Computed values

Formula, Symmetry, Functional, Result
CuAu3Zn8, Fmmm, r²SCAN, volume of the conventional unit cell 769.9 Å³; number of formula units Z 4
AgNb₂, #140, BEEF-vdW, cell volume 224.1 Å³; number of formula units Z 4
In₂Pr₉As₈, #166, r2SCAN+rVV10, "unit cell volume (hexagonal axes, Z = 3) 1622 Å³"
bcc Sn, Im-3m, vdW-DF2, conventional cell volume (2 atoms) 67.24 Å³
AlGaO₃, #167, MACE-MPA-0 (machine-learned potential), "volume of the conventional unit cell (hexagonal axes, Z = 6) 284.4 Å³; volume per atom 9.480 Å³"
SrLi₂, #227, vdW-DF-cx, unit cell volume 765.1 Å³; number of atoms in the cell 24
Ba₄TeSe₂S, #74, r2SCAN+rVV10, unit-cell volume 1184 Å³; number of formula units Z 4
BiSeI, #62, rVV10, cell volume 411.1 Å³; number of atoms in the cell 12; volume per atom 34.26 Å³
GdAu3O6, P-1, r²SCAN, conventional cell volume 549.6 Å³; number of atoms in the cell 40
Be₃NiCo, #123, r²SCAN, unit cell volume 84.30 Å³; number of formula units Z 2
KLuS₂O₈, #5, r²SCAN, volume of the unit cell (Z = 2) 331.7 Å³
Zn₂La, #194, r²SCAN, unit cell volume 249.8 Å³; number of formula units Z 4
Al₄Co₂TaTi, #99, r²SCAN, unit-cell volume (8 atoms) 115.0 Å³
Ta₂Si, #62, GGA-PBEsol, cell volume 192.3 Å³; number of atoms in the cell 12
PbCaI₄, #12, r2SCAN+rVV10, cell volume 496.9 Å³; number of atoms in the cell 12
CrSrTeO₆, #5, r2SCAN+U+rVV10, unit cell volume (Z = 2) 241.7 Å³; volume per atom 13.43 Å³
SnCdCu₂O₄, #162, r²SCAN, unit-cell volume 331.0 Å³; number of formula units Z 3
RuHfBaAs₂, #119, mBEEF, unit cell volume 229.5 Å³; number of atoms in the cell 10
Ga₄Ir₂NiSr, #166, r²SCAN, unit cell volume (hexagonal axes) 419.5 Å³; number of formula units Z 3
K₂RbH₂F, #139, HSE, cell volume V 273.9 Å³; number of formula units Z 2
PdZr₈, #139, PET-MAD-S 1.6 (machine-learned potential), unit cell volume 395.1 Å³; number of formula units Z 2
Cr2VO5, Cmcm, r²SCAN, volume of the conventional unit cell 345.9 Å³; number of atoms in the cell 32
CsCl-type TlBr, -, GGA-PBE, cell volume V 66.00 Å³; number of formula units Z 1
Nb2VIr5, Amm2, r²SCAN, cell volume V 238.2 Å³; number of formula units Z 2
HfBaF₆, #148, PBE0, volume of the conventional unit cell (hexagonal axes) 370.6 Å³; number of formula units Z 3
Al₂BeMgSi₂N₆, #8, r²SCAN, volume of the conventional unit cell 234.2 Å³; number of formula units Z 2
Pb₂Ge₅Se₅Te₂, #44, r²SCAN, cell volume V 753.2 Å³; number of formula units Z 2
MgCd₄SeTe₄, #119, r2SCAN+rVV10+SOC, volume of the unit cell (20 atoms) 660.7 Å³
BiCaBr₂, #164, r2SCAN+rVV10, unit-cell volume 275.6 Å³; number of formula units Z 2; volume per atom 34.45 Å³
Cr₆Ta₃ZrHf₂, #65, r2SCAN+rVV10, unit cell volume 382.6 Å³; number of formula units Z 2; volume per atom 15.94 Å³
perovskite AlTi₃C, -, HSE, cell volume 71.26 Å³; number of formula units Z 1
CoWTi₄, #65, EAM (force field), unit cell volume 197.3 Å³; number of formula units Z 2